formula; space group; theory; result
Cs2AgRuCl6; P-3m1; r2SCAN+rVV10; saturation magnetisation μ_0M_s 0.043 T
full-Heusler HfMnRh₂; -; DFT (r2SCAN); "saturation magnetisation μ_0M_s 0.90 T; spin polarization at the Fermi level 6 %"
MnRuSb₆; No. 12; r2SCAN+rVV10; "saturation magnetisation μ_0M_s 0.17 T; spin polarization at the Fermi level -11 %"
AuNiPt₂; No. 123; DFT (r2SCAN); "saturation magnetisation μ_0M_s 0.33 T; spin polarization at the Fermi level -44 %"
AlBi₂Hf₄; No. 140; DFT (r2SCAN); "saturation magnetisation μ_0M_s 0.14 T; spin polarization at the Fermi level -18 %"
La6RuSb2; P-62m; r2SCAN+rVV10; "saturation magnetisation μ_0M_s 0.098 T; spin polarization at the Fermi level -11 %"
IrMnPtTa; No. 47; DFT (r2SCAN); "saturation magnetisation μ_0M_s 0.56 T; spin polarization at the Fermi level -78 %"
Ni₅O₂₂P₆; No. 14; r2SCAN+U; "saturation magnetisation μ_0M_s 0.28 T; spin polarization at the Fermi level -20 %"
O₈P₂TiY; No. 5; r2SCAN+U; saturation magnetisation μ_0M_s 0.081 T
CoFe₃Hf₂; No. 166; DFT (r2SCAN); "saturation magnetisation μ_0M_s 0.96 T; spin polarization at the Fermi level -21 %"
Co₄MoTa; No. 164; DFT (r2SCAN); "saturation magnetisation μ_0M_s 1.11 T; spin polarization at the Fermi level -16 %"
barium gadolinium tantalum oxide (Ba₂GdTaO₆); No. 225; DFT (r2SCAN); saturation magnetisation μ_0M_s 0.53 T